With HSE06, we obtain for a (100) slab of FePd₃ (space group I4/mmm) (5.8 Å film) a N(E) within ~0.2 eV of E_F of 0.345 states/eV per atom, a spin polarization near the Fermi level of -29.66 % and a largest atomic spin magnetic moment of 3.821 μ_B.
Calculations on HfSeTe (space group C2/m) with LDA yield a N(E) within ~0.2 eV of E_F of 0.140 states/eV per atom.
Calculations on La2AlSi (space group Amm2) with HSE06 yield a N(E) within ~0.2 eV of E_F of 0.722 states/eV per atom and a mean Fermi speed of 3.254 10⁵ m/s.
Calculations on LiYbCu2P2 (space group P-3m1) with WC yield a N(E) within ~0.2 eV of E_F of 0.948 states/eV per atom.
With PBEsol, we obtain for BaSrRh₂O₆ (space group P3m1) (+3.6% biaxial strain in the (0001) plane) a N(E) within ~0.2 eV of E_F of 0.597 states/eV per atom, a strain energy per atom of 14.81 meV/atom and a half-trace of the in-plane stress tensor (compression negative) of 4.563 GPa.
Calculations on Sc₂Cu₂Al (space group P4/mbm) with PBEsol (remark: doubtful: the k-mesh, or the interpolation on it, may be too coarse) yield a N(E) within ~0.2 eV of E_F of 0.745 states/eV per atom.
Calculations on the (110) surface of ScHfIrCu (space group F-43m) (9.1 Å film) with r²SCAN+D3(BJ) yield a N(E) within ~0.2 eV of E_F of 0.670 states/eV per atom.
Calculations on CaIn₃ (space group Pm3̄m) (on the lattice of CaPb3) with LDA (remark: doubtful) yield a N(E) within ~0.2 eV of E_F of 0.608 states/eV per atom and a mean Fermi speed of 7.695 10⁵ m/s.
Calculations on Ir₂Rh₂Cu (space group Cm) (at 10 GPa) with r2SCAN yield a N(E) within ~0.2 eV of E_F of 0.895 states/eV per atom.
Calculations on WC-type ruthenium monoboride (+1.2% biaxial strain in the (11-20) plane) with WC yield a N(E) within ~0.2 eV of E_F of 0.280 states/eV per atom and a mean Fermi speed of 6.505 10⁵ m/s.
Calculations on Fe3Pt2Co3 (space group P-4m2) with r2SCAN yield a N(E) within ~0.2 eV of E_F of 0.658 states/eV per atom, a spin polarization near the Fermi level of -61.52 % and a largest atomic spin magnetic moment of 3.151 μ_B.
Calculations on Ta₂RuPt (space group I4/mmm) with r2SCAN yield a N(E) within ~0.2 eV of E_F of 0.636 states/eV per atom and a mean Fermi speed of 5.907 10⁵ m/s.
With r2SCAN, we obtain for SrAg2O2 (space group P-3m1) a N(E) within ~0.2 eV of E_F of 0.399 states/eV per atom.
Calculations on HfCoZn (space group Cmcm) (+1.5% uniaxial strain along [100]) with rev-vdW-DF2 yield a N(E) within ~0.2 eV of E_F of 0.556 states/eV per atom, a strain energy per atom of 1.533 meV/atom and a uniaxial tensile stress (negative in compression) of 2.265 GPa.
Calculations on Pt₅ZnP (space group P4/mmm) (at 2.5 GPa) with revTPSS yield a N(E) within ~0.2 eV of E_F of 0.439 states/eV per atom.
With r2SCAN, we obtain for MgAu3B (space group Amm2) (on the lattice of MgRh3B) a N(E) within ~0.2 eV of E_F of 0.437 states/eV per atom, a direction-averaged Drude plasma frequency of 6.778 eV and a ⟨ρλ⟩ (orientational average) of 8.918 10⁻¹⁶ Ω m².
Calculations on TiZrSnSe6 (space group R3) (on the lattice of HfZrSnSe6) with rVV10 yield a N(E) within ~0.2 eV of E_F of 0.377 states/eV per atom.
Calculations on trimanganese silicide (space group P6₃/mmc) with HSE06 (remark: not the ground state) yield a N(E) within ~0.2 eV of E_F of 0.289 states/eV per atom, a spin polarization near the Fermi level of -5.27 % and a largest atomic spin magnetic moment of 3.281 μ_B. Experimentally, Mn3Si (D0_3, Fm-3m) has an ordered moment of 0.19 μB (for Mn, 4.2 K, B/D sites).
Calculations on Zr₂Co₂Li (space group Immm) (-3% uniaxial strain along [010]) with MS2 (remark: doubtful: the average over energy may be far from the value at the Fermi level itself, and can even change the other way) yield a N(E) within ~0.2 eV of E_F of 0.800 states/eV per atom.
With PBEsol, we obtain for a (001) slab of Y₂Al (space group Pnma) (14.1 Å film) a N(E) within ~0.2 eV of E_F of 1.071 states/eV per atom.
With r²SCAN+rVV10, we obtain for ordered In₀.₂₅Ga₀.₇₅Ni (space group R3̄m) a N(E) within ~0.2 eV of E_F of 0.431 states/eV per atom.
With r2SCAN, we obtain for MgCd₃Ga₅ (space group Fmm2) (+1.2% shear strain between [100] and [001]) a N(E) within ~0.2 eV of E_F of 0.346 states/eV per atom, a strain energy per atom of 0.061 meV/atom and a shearing stress of 0.122 GPa.
Calculations on B33 NiTi (space group Cmcm) (-1.5% biaxial strain in the (001) plane) with LDA yield a N(E) within ~0.2 eV of E_F of 0.753 states/eV per atom and a mean Fermi speed of 2.064 10⁵ m/s.
With PBEsol, we obtain for Ti₂MoRu (space group Fm3̄m) a N(E) within ~0.2 eV of E_F of 0.947 states/eV per atom, a mean Fermi speed of 4.841 10⁵ m/s, a Hill shear modulus of 72.96 GPa, an E_VRH of 196.1 GPa, an elastic modulus C11 of 348.0 GPa and an elastic modulus C12 of 139.6 GPa.